Simulation summary

Calculations on C₄H₄ClN₃ in P2₁/c with HSE06 yield a calculated band gap of 3.42 eV.